Calculated properties

tetragonal NbPt8 (#139) by r2SCAN → enthalpy of formation -0.4 eV atom⁻¹
tetragonal Hf2ZrRh (#123) by r2SCAN → avg. Bader vol. (Hf) 18.4 Å3, avg. Bader vol. (Zr) 19.7 Å3, avg. Bader vol. (Rh) 22.5 Å3
monoclinic SrYAgSe3 (#11) by r²SCAN+rVV10 → cell volume per atom 26 Å3/atom
hexagonal ErAgSn (#186), free carriers (electrons) by HSE06 → highest power factor normalised by the relaxation time at 300 K 1.6 ×10¹⁰ W/(m K² s), highest power factor normalised by the relaxation time at 600 K 6.1 ×10¹⁰ W/(m K² s), highest power factor normalised by the relaxation time at 900 K 12 ×10¹⁰ W/(m K² s)
RbNaScF5 (C2/c) by r2SCAN → E(VB) − E(VB−1) 0.00 eV
Zr2Ti2IrCu (P4/mmm) by PBEsol → cell volume per atom 17 Å3/atom
monoclinic Gd6C3Cl5 (#12) by r2SCAN → C11 143 GPa, C12 24.7 GPa, C13 14.7 GPa, C22 144 GPa, C23 29.8 GPa, C33 72.1 GPa
ErNiSb(110) (F-43m)/SrTiO3(110) (Pm-3m) heterostructure by r²SCAN+rVV10 with HSE06 band edges (remark: 4f levels left out) → valence band lineup (film measured from the substrate) 3.16 eV, conduction band lineup (film measured from the substrate) 0.224 eV
orthorhombic Ca2PO3N (#62), neutral V_N center, under nitrogen-rich conditions by r2SCAN → formation energy of the unrelaxed defect 4.81 eV, change in total magnetization 1 Bohr magnetons
orthorhombic Zr2Al3 (#43) by r2SCAN → bulk modulus B 115 GPa
Y4MgZn5 (P4/mmm) by r2SCAN → bandwidth of hyperbolic dispersion 0.00 eV, mean ε2 over 800–2500 nm (interband only, no Drude term) 35
MgSc6VN8 (Fm-3m) by r2SCAN → bulk modulus B 210 GPa
Al2O3(0001) (R-3c)/IrF3(0001) (R-3c) heterostructure by r²SCAN+rVV10 with HSE06 band edges → valence band lineup (film measured from the substrate) -1.06 eV, conduction band lineup (film measured from the substrate) 3.91 eV
beta-tungsten monoboride (#63) by r2SCAN → mass per unit volume 15.63 g/cm³, formation energy ΔEcp relative to the most competing phases 15 meV atom⁻¹, energy of cohesion 7.44 eV atom⁻¹, DOS(EF) 0.38 per eV per atom; vs experiment: density 16 g/cm³ (β); WB (tetragonal, I41/amd): cohesive energy 7.73 eV per atom (atomization energy from thermochemical data at 298 K)
cubic Ca2NdRuO6 (#225) by PBEsol (remark: doubtful) → enthalpy of formation -2.3 eV atom⁻¹
monoclinic AgAlGe2O6 (#15), temp. 300 K by r2SCAN → median mean free path of heat carriers 2.2 nm, median group speed of heat-conducting phonon modes 1.9 km/s, median lifetime of heat-carrying phonons 1.2 ps
orthorhombic LaPdZn2Si (#44) by HISS → calculated band gap 0.0 eV
HfZrO4 (Pc), Sc on Hf's site next to Y on Hf's site, an ordered alloy by HSE06 (remark: the host may rearrange around Sc_Hf–Y_Hf(+1)) → (1+/0) defect level above the top of the valence band 0.60 eV, (1+/0) defect level below the bottom of the conduction band 4.98 eV
LaFeSi (P4/nmm) by PBEsol → net magnetization 0.0 μ_B/atom
amorphous Ta75Ga25 oxide by r²SCAN with HSE06's shift (remark: a learned potential made the glass) → calculated Tauc gap energy ET 4.881 eV, real part of the refractive index at 633 nm 2.032
NASICON-type Ti2(PO4)3 by r2SCAN → plasma frequency ωp 0.81 eV, Fermi velocity vF (rms) 0.89 ×10⁵ m/s, λ × ρ0 75.1 ×10⁻¹⁶ Ω m², lowest Drude plasma frequency 0.76 eV, largest intraband plasma frequency 0.89 eV, ρλ product along the best axis 61.9 ×10⁻¹⁶ Ω m²
a-Al0.5Hf0.5O1.07N0.46/Si insulator-semiconductor interface by r²SCAN with hybrid band edges (remark: a learned potential made the glass; this method failed its lab check) → conduction band offset (barrier for electrons) 1.08 eV, valence band offset (barrier for holes) 2.577 eV
HgGaSbTe (R3m), holes by r²SCAN with spin–orbit coupling (remark: The undoped crystal's own electrons and holes change the coefficient by 10 μV/K or more up to 10¹⁸ per cm³ at 300 K, up to 10¹⁹ at 600 K and up to 10²⁰ at 900 K, and the second set's often at heavier doping and lower temperature too. Those values, of which some even have their sign reversed, hang on the gap, and on giving electrons and holes the same relaxation time. r2SCAN can close a real gap. HSE06 gives these bands a gap of 0.01 eV) → peak relaxation-time-normalized power factor at 300 K with S at least 100 μV K⁻¹ in absolute value 3.0 ×10¹⁰ W/(m K² s), peak relaxation-time-normalized power factor at 600 K with S at least 100 μV K⁻¹ in absolute value 12 ×10¹⁰ W/(m K² s)
Sc6P5S (C2/m) by r2SCAN → ρλ figure of merit along the worst transport axis 29.9 ×10⁻¹⁶ Ω m²